Computed values

W5Si9P (space group I4mm) by r2SCAN meta-GGA → formation energy -0.27 eV per atom
Heusler LiAg2In (space group Fm-3m) by r2SCAN meta-GGA → formation energy -0.22 eV per atom
Ra2YCu2CoO7 (space group Pmmm) by r2SCAN+U → formation energy -2.11 eV per atom
Ca3Pd2Al9 (space group Immm) by r2SCAN meta-GGA → formation energy -0.49 eV per atom
Hf2GeS4Se2 (space group Cm) by HSE06+D3(BJ) → formation energy -1.21 eV per atom
PbTaSe2 (space group P-6m2) by RPBE → formation energy -0.59 eV per atom
Ca3ZnAl6O13 (space group R3m) by r2SCAN meta-GGA → formation energy -3.12 eV per atom
Co4CuC4 (space group P-3m1) by r2SCAN meta-GGA → formation energy 0.20 eV per atom
LaZnIn3 (space group I4mm) by r2SCAN meta-GGA → formation energy -0.47 eV per atom
V3B2 (space group P4/mbm) by r2SCAN meta-GGA → formation energy -0.80 eV per atom [lab value: formation enthalpy -303.76 kJ/mol (298 K)]
Ta2Ti4CN2 (space group C2) by GGA-PBEsol → formation energy -1.09 eV per atom
Mg0.625V0.375S (space group Fm-3m), random-alloy phase by r2SCAN meta-GGA → formation energy -1.49 eV per atom
KAlTe2 (space group I4/mcm) by r2SCAN meta-GGA → formation energy -0.96 eV per atom
Y2VO5 (space group C2/c) by r2SCAN+U → formation energy -3.40 eV per atom
Tl2Bi2USe6 (space group C2/m) by r2SCAN+rVV10 → formation energy -0.76 eV per atom
RbNaGa2Si2 (space group P4mm) by PET-OMat-S (machine-learned potential) → formation energy -0.01 eV per atom
Ag2SnSe2Te (space group Cmc21) by PBEsol+D3(BJ) → formation energy 0.05 eV per atom
TaPt2SSe5 (space group P3m1) by rVV10 → formation energy -0.47 eV per atom
La5As4Sb (space group R-3m) by GGA-PBEsol → formation energy -1.48 eV per atom
AgGaSeS (space group Pmm2), superlattice period 1 + 1 by DFT-LDA → formation energy -0.45 eV per atom
VPd9Cu2 (space group P4/mmm) by r2SCAN meta-GGA → formation energy -0.14 eV per atom
TlGeTe2 (space group P21/c) by r2SCAN+rVV10 → formation energy -0.17 eV per atom
Ge3SnSeTe3 (space group P4/mmm) by HSE06 hybrid DFT → formation energy -0.06 eV per atom
Tl2U3Te6 (space group C2/m) by r2SCAN+rVV10 → formation energy -0.87 eV per atom
BaSrSbI (space group R3m) by DFT-LDA → formation energy -1.53 eV per atom
Tl2LaHoO6 (space group Pc) by r2SCAN meta-GGA → formation energy -2.25 eV per atom
Mg2Zn4TeSSe4 (space group C2/m) by GGA-PBEsol → formation energy -0.63 eV per atom
Y6CrTe2 (space group P-62m) by r2SCAN meta-GGA → formation energy -0.66 eV per atom
ScAgSe2 (space group P3m1) by rSCAN (remark: doubtful: it includes the strain energy of another functional's geometry) → formation energy -1.26 eV per atom
Ca2Mg3Au4 (space group P21/c) by r2SCAN meta-GGA → formation energy -0.70 eV per atom
NaAg2AcCl6 (space group R3) by r2SCAN+rVV10 → formation energy -1.80 eV per atom
TiRh3Ga2 (space group Cmme) by r2SCAN meta-GGA → formation energy -0.87 eV per atom